DFT results

GeNi2Se (Pmma)
functional: r2SCAN+rVV10
energy of formation: -0.22 eV per atom